Computed values

At the MS2 level, CdCu₂Mg (space group Fm3̄m, No. 225) shows a conventional cell volume of 241.0 Å³, a number of formula units Z of 4 and a volume per atom of 15.06 Å³.